- Cd4SSeTe2 (Pm): GGA-PBE unit-cell volume 254.5 Å³, number of atoms in the cell 8